Q: What does r2SCAN + SOC give for electron transport in monoclinic Sr₂InF₇ (P2₁/c, no. 14)?
A: The S at carrier concentration 1e+18 cm⁻³ and T = 600 K is -516 μV/K, the S at carrier concentration 1e+19 cm⁻³ and T = 600 K is -320 μV/K and the S at carrier concentration 1e+20 cm⁻³ and T = 600 K is -144 μV/K.

Task: estimate the r2SCAN + SOC result for hole carriers in orthorhombic CsMnO₄ (Pnma, no. 62) (remark: The holes are so heavy that they may hop rather than move in bands, which the calculation assumes).
Answer: S at carrier concentration 1e+18 cm⁻³ and T = 600 K 878 μV/K, S at carrier concentration 1e+19 cm⁻³ and T = 600 K 679 μV/K, S at carrier concentration 1e+20 cm⁻³ and T = 600 K 481 μV/K and S at carrier concentration 1e+21 cm⁻³ and T = 600 K 283 μV/K

Q: What does r2SCAN + SOC give for electron transport in cubic K₂Pb₂O₃ (I2₁3, no. 199)?
A: The S at carrier concentration 1e+18 cm⁻³ and T = 600 K is -515 μV/K, the S at carrier concentration 1e+19 cm⁻³ and T = 600 K is -319 μV/K, the S at carrier concentration 1e+20 cm⁻³ and T = 600 K is -148 μV/K and the S at carrier concentration 1e+21 cm⁻³ and T = 600 K is -50 μV/K.

Q: What does HSE06 + SOC give for hole carriers in orthorhombic ordered Sr₀.₅Ca₀.₅Ga₂O₄ (Imm2, no. 44)?
A: The S at carrier concentration 1e+18 cm⁻³ and T = 600 K is 788 μV/K, the S at carrier concentration 1e+19 cm⁻³ and T = 600 K is 590 μV/K, the S at carrier concentration 1e+20 cm⁻³ and T = 600 K is 392 μV/K and the S at carrier concentration 1e+21 cm⁻³ and T = 600 K is 200 μV/K.

Task: estimate the r2SCAN + SOC result for electron transport in TlSe-type In₀.₅Ga₀.₅Se (I4/mcm, no. 140) (remark: The undoped crystal's own electrons and holes change the coefficient by 10 μV/K or more up to 10¹⁹ per cm³ at 300 K, up to 10²⁰ at 600 K and up to 10²⁰ at 900 K, and the second set's often at heavier doping and lower temperature too. Those values, of which some even have their sign reversed, hang on the overlap, and on giving electrons and holes the same relaxation time. r2SCAN can close a real gap. HSE06 gives these bands a gap of 0.10 eV).
Answer: S at carrier concentration 1e+18 cm⁻³ and T = 600 K 16 μV/K, S at carrier concentration 1e+19 cm⁻³ and T = 600 K 4 μV/K and S at carrier concentration 1e+20 cm⁻³ and T = 600 K -77 μV/K

Q: What does HSE06 + SOC give for electron transport in B2 ScIr (Pm3̄m, no. 221)?
A: The S at carrier concentration 1e+18 cm⁻³ and T = 600 K is 27 μV/K, the S at carrier concentration 1e+19 cm⁻³ and T = 600 K is 27 μV/K, the S at carrier concentration 1e+20 cm⁻³ and T = 600 K is 24 μV/K and the S at carrier concentration 1e+21 cm⁻³ and T = 600 K is -48 μV/K.

Task: estimate the HSE06 + SOC result for electron transport in monoclinic Cu₂MgSiTeSe₃ (Cm, no. 8).
Answer: S at carrier concentration 1e+18 cm⁻³ and T = 600 K -374 μV/K, S at carrier concentration 1e+19 cm⁻³ and T = 600 K -194 μV/K and S at carrier concentration 1e+20 cm⁻³ and T = 600 K -96 μV/K

Task: estimate the r2SCAN + SOC result for hole carriers in triclinic Li₃Ga(BO₃)₂ (P1̄, no. 2) (remark: The holes are so heavy that they may hop rather than move in bands, which the calculation assumes).
Answer: S at carrier concentration 1e+18 cm⁻³ and T = 600 K 782 μV/K, S at carrier concentration 1e+19 cm⁻³ and T = 600 K 584 μV/K, S at carrier concentration 1e+20 cm⁻³ and T = 600 K 386 μV/K and S at carrier concentration 1e+21 cm⁻³ and T = 600 K 185 μV/K

Task: estimate the r2SCAN + SOC result for electrons in NbO2 (C2/m) (remark: The undoped crystal's own electrons and holes change the coefficient by 10 μV/K or more up to 10²⁰ per cm³ at 300 K, up to 10²¹ at 600 K and up to 10²¹ at 900 K, and the second set's often at heavier doping and lower temperature too. Those values hang on the overlap, and on giving electrons and holes the same relaxation time. r2SCAN can close a real gap. HSE06 gives these bands a gap of 0.33 eV).
Answer: S at carrier concentration 1e+18 cm⁻³ and T = 600 K -27 μV/K, S at carrier concentration 1e+19 cm⁻³ and T = 600 K -28 μV/K, S at carrier concentration 1e+20 cm⁻³ and T = 600 K -38 μV/K and S at carrier concentration 1e+21 cm⁻³ and T = 600 K -74 μV/K

Task: estimate the HSE06 + SOC result for electron transport in triclinic C₁₀H₁₆Ag₂I₄N₄ (P1̄, no. 2).
Answer: S at carrier concentration 1e+18 cm⁻³ and T = 600 K -672 μV/K, S at carrier concentration 1e+19 cm⁻³ and T = 600 K -474 μV/K, S at carrier concentration 1e+20 cm⁻³ and T = 600 K -278 μV/K and S at carrier concentration 1e+21 cm⁻³ and T = 600 K -91 μV/K

Q: What does r2SCAN + SOC give for electron transport in triclinic Ba₈Bi₄O₁₇ (P1, no. 1) (remark: The undoped crystal's own electrons and holes change the coefficient by 10 μV/K or more up to 10¹⁸ per cm³ at 900 K, and the second set's often at heavier doping and lower temperature too. Those values hang on the gap, and on giving electrons and holes the same relaxation time. r2SCAN usually makes a gap too narrow. HSE06 gives these bands a gap of 1.60 eV)?
A: The S at carrier concentration 1e+18 cm⁻³ and T = 600 K is -582 μV/K, the S at carrier concentration 1e+19 cm⁻³ and T = 600 K is -384 μV/K, the S at carrier concentration 1e+20 cm⁻³ and T = 600 K is -193 μV/K and the S at carrier concentration 1e+21 cm⁻³ and T = 600 K is -28 μV/K.

Q: What does r2SCAN + SOC give for electron transport in monoclinic Mg(BF₄)₂ (C2/m, no. 12)?
A: The S at carrier concentration 1e+18 cm⁻³ and T = 600 K is -524 μV/K, the S at carrier concentration 1e+19 cm⁻³ and T = 600 K is -327 μV/K and the S at carrier concentration 1e+20 cm⁻³ and T = 600 K is -147 μV/K.

Q: What does HSE06 + SOC give for electrons in La3AgSiS7 (P63)?
A: The S at carrier concentration 1e+18 cm⁻³ and T = 600 K is -615 μV/K, the S at carrier concentration 1e+19 cm⁻³ and T = 600 K is -416 μV/K, the S at carrier concentration 1e+20 cm⁻³ and T = 600 K is -219 μV/K and the S at carrier concentration 1e+21 cm⁻³ and T = 600 K is -35 μV/K.

Task: estimate the HSE06 + SOC result for electron transport in tetragonal AgHg₂BSe₄ (I4̄, no. 82).
Answer: S at carrier concentration 1e+18 cm⁻³ and T = 600 K -272 μV/K and S at carrier concentration 1e+19 cm⁻³ and T = 600 K -113 μV/K

Task: estimate the HSE06 + SOC result for electron transport in tetragonal Cu₂MgSiSe₄ (I4̄2m, no. 121).
Answer: S at carrier concentration 1e+18 cm⁻³ and T = 600 K -363 μV/K, S at carrier concentration 1e+19 cm⁻³ and T = 600 K -178 μV/K and S at carrier concentration 1e+20 cm⁻³ and T = 600 K -65 μV/K

Task: estimate the HSE06 + SOC result for hole carriers in orthorhombic Ag₂ZnScF₇ (Imm2, no. 44) (remark: The holes are so heavy that they may hop rather than move in bands, which the calculation assumes).
Answer: S at carrier concentration 1e+18 cm⁻³ and T = 600 K 813 μV/K, S at carrier concentration 1e+19 cm⁻³ and T = 600 K 615 μV/K, S at carrier concentration 1e+20 cm⁻³ and T = 600 K 416 μV/K and S at carrier concentration 1e+21 cm⁻³ and T = 600 K 214 μV/K